DFT results

According to r2SCANh, calcium gallate (CaGa2O4) in No. 33 has a total spin moment of 0.00 μB/formula unit.
According to DFT-r2SCAN, Li2ZnSe2 in No. 160 has a net moment per formula unit of 0.00 μB.